## CuZnCdMgO4 (Pm, monoclinic)
SevenNet-l3i5 (machine-learned potential) results
unit-cell volume (8 atoms): 106.5 Å³
volume per atom: 13.32 Å³

## Al4CuMg (Cmcm, orthorhombic)
r2SCAN results
unit-cell volume (Z = 4): 401.0 Å³

## Mn3Fe3GaGe (P4mm)
MACE-MPA-0 (machine-learned potential) results
unit-cell volume (Z = 1): 99.38 Å³

## WZn2MgP4 (I-42m, tetragonal)
LDA results
unit-cell volume: 329.1 Å³
number of formula units Z: 2
volume per atom: 20.57 Å³

## Sc5Co5Ga (Cmcm)
r2SCAN results
unit-cell volume: 724.2 Å³
number of formula units Z: 4
volume per atom: 16.46 Å³

## Pd2TbP2 (P4/nmm, tetragonal)
r2SCAN results
unit-cell volume: 169.9 Å³
number of atoms in the cell: 10

## Bi2NiNb6 (P-62m, hexagonal)
HSE06 results
unit-cell volume: 169.1 Å³
number of atoms in the cell: 9

## Cu2V2Ti3Ta (Pmm2, orthorhombic)
r2SCAN results
unit-cell volume (Z = 1): 116.9 Å³

## B20 manganese silicide (P213, cubic)
MACE-MPA-0 (machine-learned potential) results
unit-cell volume: 94.13 Å³
number of atoms in the cell: 8
volume per atom: 11.77 Å³

## tricalcium divanadate (C2/m, monoclinic)
PBEsol results
unit-cell volume: 333.9 Å³
number of atoms in the cell: 26

## Ti4NiAu (P4/mmm)
r2SCAN results
unit-cell volume (6 atoms): 94.38 Å³

## BiAg2AsO6 (C2, monoclinic)
PBEsol results
unit-cell volume: 271.7 Å³
number of atoms in the cell: 20

## TiCuZnAl (Pmmm)
HSE06 results
remark: doubtful: it relaxed to a cell whose proportions differ from the given one's by over 8%
unit-cell volume: 58.16 Å³
number of atoms in the cell: 4

## C20H5F5 (P-1, triclinic)
r2SCAN+rVV10 results
unit-cell volume: 715.8 Å³
number of formula units Z: 2

## Sc2S2Se (Immm, orthorhombic)
HSE06 results
unit-cell volume (10 atoms): 228.3 Å³
volume per atom: 22.83 Å³

## MoNb5 (C2/m, monoclinic)
PBEsol results
unit-cell volume (12 atoms): 204.8 Å³